First-principles data

- Rh₇Cr₁₂AlO₄₈ (R3): a learned potential, harmonic, at constant volume, without any electrons' part, on a structure that the potential relaxed and DFT didn't MLIP harmonic CV(298 K) 1190 J/(mol K)
- Ta2IrB2 (P4/mbm): a learned potential, harmonic, at constant volume, on a structure that the potential relaxed and DFT didn't MLIP harmonic CV(298 K) 100.0 J/(mol K)
- La2YTa2SbO12 (C2/c): a learned potential, harmonic, at constant volume, on a structure that the potential relaxed and DFT didn't MLIP harmonic CV(298 K) 342 J/(mol K)
- AlIn₂O₄ (R-3m): PET-MAD, harmonic, at constant volume, on a structure that the potential relaxed and DFT didn't MLIP harmonic CV(298 K) 130.9 J/(mol K)
- Gd₂Ca₂O₅ (C2/m): PET-OMat, harmonic, at constant volume, on a structure that the potential relaxed and DFT didn't MLIP harmonic CV(298 K) 191.7 J/(mol K)
- MoON (I4₁md): a learned potential, harmonic, at constant volume, without any electrons' part, on a structure that the potential relaxed and DFT didn't MLIP harmonic CV(298 K) 54.6 J/(mol K)
- Ge₂Te (Cmcm): PET-MAD, harmonic, at constant volume, on a structure that the potential relaxed and DFT didn't MLIP harmonic CV(298 K) 70.8 J/(mol K)
- ReZr₁₅O₃₂ (P1): a learned potential, harmonic, at constant volume, on a structure that the potential relaxed and DFT didn't MLIP harmonic CV(298 K) 888 J/(mol K)
- Na2PdH4 (I4/mmm): a learned potential, harmonic, at constant volume, without any electrons' part, on a structure that the potential relaxed and DFT didn't MLIP harmonic CV(298 K) 101.5 J/(mol K)
- BaPbCr2O5 (P2): PET-OMat, harmonic, at constant volume, on a structure that the potential relaxed and DFT didn't MLIP harmonic CV(298 K) 180.9 J/(mol K)
- RuCsClO₄ (F-43m): PET-MAD, harmonic, at constant volume, on a structure that the potential relaxed and DFT didn't MLIP harmonic CV(298 K) 141.4 J/(mol K)
- GaNiTe₂ (P3m1): PET-MAD, harmonic, at constant volume, on a structure that the potential relaxed and DFT didn't MLIP harmonic CV(298 K) 95.6 J/(mol K)
- BeZnMgO₃ (Cc): PET-MAD, harmonic, at constant volume, on a structure that the potential relaxed and DFT didn't MLIP harmonic CV(298 K) 102.6 J/(mol K)
- SrP (P-62m): a learned potential, harmonic, at constant volume, on a structure that the potential relaxed and DFT didn't MLIP harmonic CV(298 K) 46.4 J/(mol K)
- Ga₂PdO₅ (C2/m): PET-MAD, harmonic, at constant volume, on a structure that the potential relaxed and DFT didn't MLIP harmonic CV(298 K) 146.4 J/(mol K)
- Ca₃P₂F₄ (Pmm2): a learned potential, harmonic, at constant volume, without any electrons' part, on a structure that the potential relaxed and DFT didn't MLIP harmonic CV(298 K) 196.2 J/(mol K)
- NaPd3Cd4Tl (P6/mmm), element: Na: a learned potential, harmonic, at constant volume, without any electrons' part, on a structure that the potential relaxed and DFT didn't MLIP harmonic CV(298 K) 218.7 J/(mol K)
- SrCu4O3 (Cm): PET-MAD, harmonic, at constant volume, on a structure that the potential relaxed and DFT didn't MLIP harmonic CV(298 K) 169.6 J/(mol K)
- LaHfNbO5 (Pca21): PET-MAD, harmonic, at constant volume, on a structure that the potential relaxed and DFT didn't MLIP harmonic CV(298 K) 157.6 J/(mol K)
- Al₂GeTe (I-42d): a learned potential, harmonic, at constant volume, without any electrons' part, on a structure that the potential relaxed and DFT didn't MLIP harmonic CV(298 K) 90.0 J/(mol K)
- CuAg₂SbO₄ (P2₁/c): PET-MAD, harmonic, at constant volume, on a structure that the potential relaxed and DFT didn't MLIP harmonic CV(298 K) 164.0 J/(mol K)
- Y₃Si₆N₁₁ (P4bm): a learned potential, harmonic, at constant volume, without any electrons' part, on a structure that the potential relaxed and DFT didn't MLIP harmonic CV(298 K) 302 J/(mol K)
- PrPt2 (Fd-3m): a learned potential, harmonic, at constant volume, without any electrons' part, on a structure that the potential relaxed and DFT didn't MLIP harmonic CV(298 K) 72.9 J/(mol K)
- IrY₂Se₅ (Cm): PET-MAD, harmonic, at constant volume, on a structure that the potential relaxed and DFT didn't MLIP harmonic CV(298 K) 190.4 J/(mol K)